Calculated properties

## BaTiO₃ (100) (P4mm)/SnF₄ (001) (I4/mmm)
r²SCAN+rVV10 results
work of interfacial separation: 0.58 J m⁻²
shortest nearest-neighbour distance across the interface: 2.18 Å
interface dipole (ID): -0.78 eV

## WN (10-10) (P-6m2)/SiC₂N₄ (100) (Pn-3m)
r²SCAN+rVV10 results
shortest nearest-neighbour distance across the interface: 1.77 Å
interface dipole (ID): -1.80 eV

## Mn2TiSnO6 (R3)
r²SCAN+U and HSE06 results
maximum polar-mode LO frequency ωLO: 736 1/cm

## Sc₂AsSe (P4/mmm, No. 123)
DFT (r2SCAN) results
volume: 20.4 A^3/atom